First-principles data

| compound | symmetry | method | result |
|---|---|---|---|
| PbNiCl₆ | R3̄ | r2SCAN | unit cell volume (hexagonal axes) 579.6 Å³; number of atoms in the cell 24; volume per atom 24.15 Å³ |
| ThCu₂Sr₂S₅ | C2/m | HSE06 | unit cell volume 452.4 Å³; number of formula units Z 2 |
| Zn₃CoSr | Pm3̄m | r2SCAN | unit cell volume 99.50 Å³; number of formula units Z 1; volume per atom 19.90 Å³ |
| Cr2C | P-31m | PBE | unit cell volume (Z = 3) 88.66 Å³ |
| Lu2In | P63/mmc | PBEsol | unit cell volume (Z = 2) 150.8 Å³; volume per atom 25.14 Å³ |
| Ga₂PSb | Pmc2₁ | PET-MAD-S 1.6 (machine-learned potential) | unit cell volume 194.0 Å³; number of formula units Z 2 |
| IrFeCaSi₂ | I4̄m2 | r2SCAN | unit cell volume 162.5 Å³; number of formula units Z 2; volume per atom 16.25 Å³ |
| Ta₂CaBa₂O₈ | R3̄m | WC | unit cell volume (hexagonal axes, Z = 3) 638.4 Å³ |
| VSi | P2₁3 | PBEsol | unit cell volume 103.4 Å³; number of formula units Z 4; volume per atom 12.92 Å³ |
| CuMnTe2 | Pca21 | r2SCAN | unit cell volume 888.6 Å³; number of formula units Z 8 |
| CoCuCr2O8 | C2/m | MACE-MPA-0 (machine-learned potential) | unit cell volume 305.8 Å³; number of formula units Z 2 |
| geikielite (magnesium metatitanate) | R3̄ | LDA | unit cell volume (hexagonal axes) 299.9 Å³; number of formula units Z 6 |
| In2Al4P5Sb | P3m1 | PET-OMAD-S (machine-learned potential) | unit cell volume 280.2 Å³; number of formula units Z 1 |
| C₂₈H₁₆N₂ | C2/c | rVV10 | unit cell volume 1838 Å³; number of formula units Z 4 |
| TiZrS₄ | P3̄m1 | SevenNet-0+D3(BJ) (machine-learned potential) | unit cell volume 119.5 Å³; number of atoms in the cell 6 |
| V2WAu2C2 | P63/mmc | r2SCAN | unit cell volume (14 atoms) 178.2 Å³; volume per atom 12.73 Å³ |
| Zn₂HgCdS₄ | R3m | PBEsol | unit cell volume (hexagonal axes) 528.0 Å³; number of atoms in the cell 24 |
| Ba2LaCu3O6 | P4/mmm | MACE-MPA-0 (machine-learned potential) | unit cell volume (Z = 1) 190.6 Å³; volume per atom 15.88 Å³ |
| Pt₈NiFe₂ | C2/m | r2SCAN | unit cell volume 319.2 Å³; number of formula units Z 2 |
| RuCrTe₃ | Imm2 | r2SCAN+rVV10 | unit cell volume (Z = 16) 1838 Å³; volume per atom 22.98 Å³ |
| P₄As | I4/mmm | MACE-MPA-0 (machine-learned potential) | unit cell volume (10 atoms) 177.0 Å³ |
| ScCuBa₂O₄ | P4/mmm | r2SCAN | unit cell volume (Z = 1) 135.8 Å³ |
| AlB2-type TiB2 | P6/mmm | revPBE | unit cell volume 26.01 Å³; number of formula units Z 1; volume per atom 8.670 Å³ |
| AlNd₃S₆ | Cmc2₁ | r2SCAN+rVV10 | unit cell volume (40 atoms) 984.4 Å³ |
| Zn₉Cd | Amm2 | PBEsol | unit cell volume 293.1 Å³; number of atoms in the cell 20 |
| Mn₂NiS₄ | C2/m | r2SCAN | unit cell volume (Z = 2) 228.8 Å³ |
| Zr₃HfMgY₂Li₂N₈ | P3m1 | r2SCAN | unit cell volume (17 atoms) 200.6 Å³ |
| CaSr₂SSe₂ | C2/c | r2SCAN | unit cell volume 676.9 Å³; number of atoms in the cell 24 |
| CdBeSeTe | P4̄m2 | r2SCAN | unit cell volume (Z = 2) 203.5 Å³ |
| Ag₄Mg₂Sr₃ | C2/m | r2SCAN | unit cell volume 500.8 Å³; number of formula units Z 2; volume per atom 27.82 Å³ |
| Ruddlesden-Popper ZrBa₂O₄ | - | MACE-MPA-0 (machine-learned potential) | unit cell volume 246.3 Å³; number of atoms in the cell 14; volume per atom 17.60 Å³ |
| wurtzite indium(III) nitride | - | r2SCAN | unit cell volume (Z = 2) 62.36 Å³; volume per atom 15.59 Å³ |